Simulation summary

orthorhombic AgCuPd<sub>3</sub>Sb (Pmma) (superlattice, 2/2 stacking) was studied in r²SCAN+SOC (remark: doubtful: it includes the strain energy of another functional's geometry), where its ΔH<sub>f</sub> equals -0.22 eV atom⁻¹.
cubic GaRhMnNb (F-43m) was studied in r²SCAN, where its density of states at the Fermi level equals 0.69 per eV per atom.
tetragonal InZnPd (I4/mmm) was studied in r²SCAN, where its unscreened free-electron (Drude) plasma energy equals 7.10 eV, its energy of the lowest plasmon mode equals 12.34 eV, its plasmonic quality factor −ε<sub>1</sub>/ε<sub>2</sub> at 633 nm equals 1.4, its solar-weighted absorptance of an optically thick sample equals 28 %, its luminous transmittance T<sub>lum</sub> for a 10 nm thin film equals 43 % and its hyperbolic bandwidth equals 0.00 eV.
The (010) surface of LaPbO2Cl (P21/m) (8.2 Å film) was studied in HSE12, where its theoretical band gap equals 4.39 eV.
Within r²SCAN, monoclinic Au<sub>4</sub>Ca<sub>2</sub>Ba<sub>3</sub> (C2/m) is found to have an electric field gradient V<sub>zz</sub> at Ca of 1.24 ×10²¹ V/m², an electric field gradient asymmetry η at the calcium nucleus of 0.76, a Ca quadrupolar coupling constant C<sub>Q</sub> (absolute value) of 1.23 MHz and a highest Ca NQR frequency of 0.246 MHz.
Within PBEsol, trigonal BeMgCa<sub>2</sub>Sb<sub>2</sub>H<sub>2</sub> (P3m1) (superlattice, 3/3 stacking) is found to have a ΔH<sub>f</sub> of -0.54 eV atom⁻¹.
Within r²SCAN, tetragonal BeLi<sub>2</sub>GeO<sub>4</sub> (I-4) is found to have a theoretical min. direct gap of 5.39 eV.
Electrons in Ag2ZnAlF7 (Imma) was studied in r²SCAN with spin–orbit coupling, where its highest power factor normalised by the relaxation time at 300 K equals 3.1 ×10¹⁰ W/(m K² s), its highest power factor normalised by the relaxation time at 600 K equals 8.5 ×10¹⁰ W/(m K² s) and its highest power factor normalised by the relaxation time at 900 K equals 15 ×10¹⁰ W/(m K² s).